{"compound": "MgCr3(SO4)3(SeO4)3", "space_group": "P1", "method": "r²SCAN+U", "net spin moment [μB per atom]": 0.24}
{"compound": "C2H8MnN10", "space_group": "P2_1", "method": "r²SCAN+rVV10", "net spin moment [μB per atom]": 0.00}
{"compound": "RbLiZnO2", "space_group": "I-4m2", "method": "r²SCAN+rVV10", "net spin moment [μB per atom]": 0.00}
{"compound": "YZrO3", "space_group": "C2", "method": "DFT (r2SCAN)", "net spin moment [μB per atom]": 0.00}
{"compound": "TaFePt2", "space_group": "P4/mmm", "method": "DFT (r2SCAN)", "net spin moment [μB per atom]": 0.00}
{"compound": "Pd7Pt3", "space_group": "C2/m", "method": "DFT (r2SCAN)", "net spin moment [μB per atom]": 0.36}
{"compound": "SrMnSbO6", "space_group": "P312", "method": "r²SCAN+U", "net spin moment [μB per atom]": 0.22}
{"compound": "Y3BiO6", "space_group": "R-3", "method": "DFT (r2SCAN)", "net spin moment [μB per atom]": 0.00}
{"compound": "SmAg2Zn", "space_group": "C2/c", "method": "DFT (PBEsol)", "net spin moment [μB per atom]": 1.49}
{"compound": "C8H16HgMnN12S8", "space_group": "I-4", "method": "r²SCAN+rVV10", "net spin moment [μB per atom]": 0.11}
{"compound": "RbK2RuO4", "space_group": "I-4", "method": "DFT (r2SCAN)", "net spin moment [μB per atom]": 0.00}
{"compound": "CsGaSb4Si2Se12", "space_group": "Cc", "method": "r²SCAN+rVV10", "net spin moment [μB per atom]": 0.00}
{"compound": "Nb3CrC4", "space_group": "Pm-3m", "system": "-2% biaxial strain in the (001) plane", "method": "AM05", "net spin moment [μB per atom]": 0.25}
{"compound": "CeRhIrGe2", "space_group": "P4/nmm", "method": "DFT (r2SCAN)", "net spin moment [μB per atom]": 0.00}
{"compound": "Ba2Pt2In", "space_group": "C2/c", "method": "r²SCAN+rVV10", "net spin moment [μB per atom]": 0.00}
{"compound": "LiGaAlSiSb", "space_group": "R3m", "method": "DFT (r2SCAN)", "net spin moment [μB per atom]": 0.00}
{"compound": "Fe5B3", "space_group": "I4/mcm", "method": "DFT (r2SCAN)", "net spin moment [μB per atom]": 1.45}
{"compound": "GaSCl", "space_group": "Pmn2_1", "method": "HSE06+D3", "net spin moment [μB per atom]": 0.00}
{"compound": "SO4", "space_group": "C2/c", "method": "HSE06+D3(BJ)", "net spin moment [μB per atom]": 0.40}
{"compound": "ScIrO4", "space_group": "P21/c", "method": "DFT (r2SCAN)", "net spin moment [μB per atom]": 0.00}
{"compound": "FeIrO4", "space_group": "I4_1md", "method": "DFT (r2SCAN)", "net spin moment [μB per atom]": 0.00}
{"compound": "Fe5PtPdNi3", "space_group": "Amm2", "system": "(010) surface, 5.4 Å film", "method": "BLYP", "net spin moment [μB per atom]": 1.74}
{"compound": "CdIr2O6", "space_group": "P-31m", "method": "DFT (r2SCAN)", "net spin moment [μB per atom]": 0.00}
{"compound": "Sr2CuCrO3S", "space_group": "Pmmn", "system": "spins parallel", "method": "DFT (PBEsol)", "net spin moment [μB per atom]": 0.37}